Calculated properties

IrRu (Pm-3m) was studied in HSE12 (remark: doubtful), where its cell volume (Z = 1) equals 30.48 Å³. orthorhombic CuHfKS₃ (No. 63) was studied in DFT-r2SCAN, where its conventional cell volume (Z = 4) equals 511.9 Å³. Within SevenNet-l3i5+D3(BJ) (machine-learned potential), Sn2SiGeO8 (I-4m2) is found to have a cell volume of 270.3 Å³, a number of formula units Z of 2 and a volume per atom of 11.26 Å³. Zn3InAlSe6 (R3) was studied in r²SCAN+rVV10, where its unit-cell volume (hexagonal axes, Z = 3) equals 802.6 Å³ and its volume per atom equals 24.32 Å³. Within vdW-DF3-opt2, tetragonal AgCl₃Cs (No. 139) is found to have a unit cell volume (20 atoms) of 539.6 Å³. Within DFT-PBEsol, monoclinic Ca₃CdO₅Sr (No. 8) is found to have a cell volume of 282.4 Å³ and a number of formula units Z of 2. Within WC, cubic BaO₆SrTi₂ (No. 225) is found to have a unit cell volume of 488.4 Å³, a number of atoms in the cell of 40 and a volume per atom of 12.21 Å³. Within DFT-PBEsol, trigonal Ba₂CF₂N₂ (No. 164) is found to have a cell volume of 136.9 Å³ and a number of formula units Z of 1. monoclinic ordered In₀.₆Al₀.₄P (No. 8) was studied in DFT-PBEsol, where its unit-cell volume equals 466.4 Å³ and its number of atoms in the cell equals 20. NiAs-type BiNi was studied in DFT-PBEsol, where its conventional cell volume (4 atoms) equals 76.65 Å³. tetragonal RuSiSm (No. 129) was studied in MACE-MPA-0 (machine-learned potential), where its unit cell volume equals 121.0 Å³ and its number of formula units Z equals 2. Within PBE+D3, cubic perovskite Cl₃CsCu is found to have a cell volume V of 122.8 Å³, a number of atoms in the cell of 5 and a volume per atom of 24.55 Å³. Ca2InSbTe4 (Cmmm) was studied in rev-vdW-DF2, where its volume of the unit cell (Z = 2) equals 515.8 Å³. Within DFT-PBE, trigonal CCr₄N₄Ta (No. 156) is found to have a volume of the conventional unit cell of 87.61 Å³, a number of formula units Z of 1 and a volume per atom of 8.761 Å³. normal spinel O₄SnZn₂ was studied in MACE-MPA-0 (machine-learned potential), where its cell volume V equals 670.1 Å³ and its number of atoms in the cell equals 56. RuPd3Co2Si3 (Amm2) was studied in PET-OMat-S (machine-learned potential), where its cell volume equals 237.8 Å³ and its number of formula units Z equals 2. trigonal MnNiSeTe (No. 156) was studied in PET-OMat-S (machine-learned potential), where its unit-cell volume equals 75.15 Å³ and its number of formula units Z equals 1. Within r²SCAN+SOC, tetragonal CaSi₃Zn₄ (No. 123) is found to have a volume of the unit cell (Z = 1) of 139.3 Å³. NaS (P63/mmc) was studied in DFT-r2SCAN, where its volume of the conventional unit cell (4 atoms) equals 109.4 Å³. InGaAl2N4 (P1) was studied in SevenNet-l3i5+D3(BJ) (machine-learned potential), where its unit cell volume (16 atoms) equals 189.9 Å³. Within DFT-HSE06, NaBHfO4 (I-4) is found to have a cell volume (Z = 2) of 192.5 Å³. rhombohedral AlO₃Y (No. 167) was studied in DFT-PBE, where its volume of the unit cell (hexagonal axes, 30 atoms) equals 311.0 Å³. Within DFT-r2SCAN, tetragonal AgLa₂LiO₂Se₂ (No. 115) is found to have a unit cell volume of 156.2 Å³ and a number of atoms in the cell of 8. Within DFT-r2SCAN, LiMgPdSn (P4222) is found to have a unit cell volume (16 atoms) of 274.5 Å³ and a volume per atom of 17.15 Å³. Within DFT-r2SCAN, cubic RuSr₂ (No. 225) is found to have a cell volume V (12 atoms) of 376.1 Å³ and a volume per atom of 31.34 Å³. Within DFT (LDA), monoclinic S₅SeZn₆ (No. 12) is found to have a volume of the conventional unit cell of 380.2 Å³ and a number of atoms in the cell of 24. Within Stillinger-Weber (force field), Zn3SeTe2 (P63mc) is found to have a cell volume of 317.8 Å³ and a number of atoms in the cell of 12. Within r²SCAN+rVV10, orthorhombic AgS₃Tl (No. 62) is found to have a unit-cell volume (20 atoms) of 475.2 Å³. Within DFT-PBE, tetragonal Cu₂S₄SnZn (No. 82) is found to have a volume of the conventional unit cell (Z = 2) of 326.9 Å³. Within DFT-r2SCAN, tetragonal ReTa₂ (No. 139) is found to have a conventional cell volume of 100.5 Å³ and a number of formula units Z of 2. Within r²SCAN+U+rVV10, Ba4CaCu2O6(CO3) (Cmm2) is found to have a unit cell volume (Z = 2) of 538.6 Å³. cubic BaCa₃Pd (No. 221) was studied in DFT-PBEsol, where its unit cell volume (5 atoms) equals 186.3 Å³.